{"formula": "Mg2HgZn5S8", "sg": "P3m1", "xc": "DFT-PBEsol", "wavenumber of the lowest-lying optical phonon at the Brillouin zone centre (negative if imaginary) [cm-1]": 19.79}
{"formula": "Al2SiS", "sg": "I-42d", "xc": "DFT-r2SCAN", "average on-site force constant of Al [N/m]": 147, "average on-site force constant of Si [N/m]": 198, "average on-site force constant of S [N/m]": 127}
{"formula": "NiRhAl2", "sg": "R3m", "xc": "PET-OMat-S (machine-learned potential)", "wavenumber of the lowest-lying optical phonon at the Brillouin zone centre (negative if imaginary) [cm-1]": 82.91}
{"formula": "BeSe8", "sg": "P1", "case": "middle pair", "xc": "HSE12s", "remark": "doubtful: it includes the strain energy of another functional's geometry", "pair binding energy (negative = bound) [eV]": -1.509}
{"formula": "aluminum (100) on top of copper tantalum selenide (100)", "xc": "r2SCAN+rVV10 with HSE06 band edges", "remark": "this method failed a lab check: a barrier's change between two metals on one substrate", "n-type Schottky barrier height [eV]": 0.799, "p-type Schottky barrier height [eV]": 1.60}
{"formula": "Ba2CoGe2O7", "sg": "P-421m", "case": "barium diffusion via vacancies, ion charge: 2, path: the easiest", "xc": "HSE06 on a learned potential's paths", "activation energy for migration [eV]": 0.94}
{"formula": "K2Ni2Si2O7", "sg": "P63/mcm", "xc": "r2SCAN+U", "crystallographic density D_x [g/cm3]": 4.15, "E_compound − E_competing phases [meV/atom]": 31}
{"formula": "YbPdIn2", "sg": "Cmcm", "case": "isolated Ni solute atom", "xc": "DFT-r2SCAN", "remark": "it replaces Pd", "heat of solution ΔH_sol at the solubility limit [eV]": 0.02, "ΔV [Å³ per solute atom]": -5.9}
{"formula": "chalcopyrite CuInTe2", "case": "Cu 2p photoelectron line, reference: copper, in space group 225", "xc": "DFT-r2SCAN", "binding energy below the valence band edge [eV]": 932.67, "chemical shift of the core level [eV]": -0.03, "initial-state BE shift [eV]": -0.93, "core-hole screening contribution to the binding energy shift [eV]": 0.89}
{"formula": "ZnAu2O4", "sg": "I41/a", "xc": "DFT-r2SCAN", "high-frequency dielectric constant": 7.74, "refr. index": 2.78, "birefringence Δn": 0.244, "below-gap reflectance": 0.222, "electronic polarisability [Å³ per formula unit]": 13.8, "highest polar LO phonon frequency [cm-1]": 671}
{"formula": "BaO6H4", "sg": "P1", "xc": "DFT-HSE06", "calculated direct gap E_g^dir [eV]": 5.25, "calculated band gap in the presence of spin-orbit coupling [eV]": 5.15}
{"formula": "Ti3S2Te4", "sg": "P3m1", "xc": "r2SCAN+rVV10", "volume per atom [Å³/atom]": 24.8}